Computed values

Crystal & Symmetry & Functional & Remark & Result \\
\hline
tetragonal PtPd$_{8}$ & I4/mmm, No. 139 & r2SCAN meta-GGA & - & cell volume 270.0 Å³; number of formula units Z 2; volume per atom 15.00 Å³ \\
tetragonal Mg$_{4}$Se$_{2}$STe & I-42m, No. 121 & PET-OMat-S (machine-learned potential) & - & conventional cell volume 441.6 Å³; number of formula units Z 2 \\
orthorhombic TaAl & Immm, No. 71 & MS2 & - & unit cell volume (8 atoms) 136.5 Å³ \\
B2 TiAl & Pm-3m, No. 221 & DFT (PBEsol) & - & unit cell volume (Z = 1) 31.44 Å³ \\
orthorhombic CuCoMnO$_{4}$ & C222$_{1}$, No. 20 & r2SCAN+U & - & cell volume 575.7 Å³; number of formula units Z 8 \\
Zn$_2$Rh$_4$HfMg & P4/mmm & r2SCAN meta-GGA & - & unit cell volume 116.0 Å³; number of atoms in the cell 8 \\
monoclinic Cu$_{2}$In$_{2}$SSe$_{3}$ & C2, No. 5 & PET-OMat-S (machine-learned potential) & - & cell volume V 390.3 Å³; number of formula units Z 2 \\
rhombohedral ordered HgSe$_{0.2}$Te$_{0.8}$ & R3m, No. 160 & HISS & - & volume of the conventional unit cell (hexagonal axes) 1002 Å³; number of atoms in the cell 30; volume per atom 33.41 Å³ \\
orthorhombic WRh$_{5}$ & Cmcm, No. 63 & r2SCAN meta-GGA & - & cell volume V (Z = 8) 670.1 Å³ \\
cubic As & Pm-3m, No. 221 & DFT-LDA & - & conventional cell volume 19.20 Å³; number of atoms in the cell 1 \\
tetragonal HfZrZnGa & I-4m2, No. 119 & PET-OMAD-S (machine-learned potential) & - & unit cell volume (Z = 2) 141.8 Å³ \\
cubic Kr & Im-3m, No. 229 & r2SCAN+D4 & - & unit cell volume (2 atoms) 93.74 Å³ \\
monoclinic ordered In$_{0.5}$Ga$_{0.5}$Sb$_{0.25}$As$_{0.75}$ & Pm, No. 6 & PET-OMat-S (machine-learned potential) & - & conventional cell volume 225.6 Å³; number of atoms in the cell 8 \\
rhombohedral TaMoC$_{2}$ & R-3m, No. 166 & DFT-LDA & - & volume of the unit cell (hexagonal axes, Z = 3) 124.1 Å³; volume per atom 10.34 Å³ \\
tetragonal Nb$_{4}$WSi$_{3}$ & I4/mcm, No. 140 & DFT (PBE) & - & unit cell volume 505.3 Å³; number of formula units Z 4 \\
monoclinic W$_{7}$Ir & C2/m, No. 12 & HISS & - & unit cell volume (16 atoms) 248.0 Å³ \\
MnFePtNi & P4mm & MACE-MPA-0 (machine-learned potential) & not the ground state & volume of the conventional unit cell 53.97 Å³; number of formula units Z 1 \\
A15 Nb$_{3}$Ir & - & HSE06 hybrid DFT & - & unit cell volume (8 atoms) 134.9 Å³ \\
monoclinic ordered Cd$_{0.8}$Hg$_{0.2}$Te$_{0.2}$Se$_{0.8}$ & Cm, No. 8 & DFT (PBEsol) & - & unit cell volume (20 atoms) 590.1 Å³ \\
cubic LaNi$_{4}$In & F-43m, No. 216 & r2SCAN meta-GGA & - & cell volume V (Z = 4) 363.7 Å³ \\
monoclinic Ca$_{2}$RuCu$_{3}$O$_{6}$ & C2/m, No. 12 & MACE-MPA-0 (machine-learned potential) & - & cell volume (Z = 2) 340.0 Å³; volume per atom 14.17 Å³ \\
ScZrIn & P63/mmc & HSE06 hybrid DFT & - & unit cell volume 135.4 Å³; number of atoms in the cell 6 \\
rhombohedral CaMgO$_{2}$ & R-3m, No. 166 & DFT (PBE) & - & unit cell volume (hexagonal axes) 141.8 Å³; number of atoms in the cell 12 \\
ZrRu4Si3 & P4/mmm & DFT (PBEsol) & - & unit cell volume (8 atoms) 107.1 Å³ \\
cubic Zr$_{4}$Co$_{7}$Ge$_{6}$ & Im-3m, No. 229 & MACE-MPA-0 (machine-learned potential) & - & cell volume 496.3 Å³; number of formula units Z 2 \\
hexagonal VN & P-62m, No. 189 & DFT (PBEsol) & - & volume of the unit cell (Z = 3) 54.31 Å³ \\
Cu2ZnSnS4 & Pmn21 & r2SCAN0 & - & volume of the conventional unit cell 318.5 Å³; number of atoms in the cell 16 \\
monoclinic SnTa$_{2}$Te$_{5}$Se & Cm, No. 8 & r2SCAN+rVV10 & - & unit cell volume (Z = 2) 513.7 Å³ \\
Ta2NbCo6Ga3 & Immm & DFT (PBEsol) & - & cell volume (Z = 2) 305.0 Å³ \\
hexagonal PdSiO$_{2}$ & P6$_{3}$/mmc, No. 194 & r2SCAN meta-GGA & - & volume of the unit cell (8 atoms) 107.2 Å³ \\
CdIn2GeN4 & I-42m & HSE06 hybrid DFT & - & unit cell volume 227.5 Å³; number of formula units Z 2 \\
tetragonal Ba$_{2}$SnBi$_{2}$ & P4/mbm, No. 127 & DFT (PBEsol) & - & volume of the conventional unit cell 364.6 Å³; number of formula units Z 2; volume per atom 36.46 Å³ \\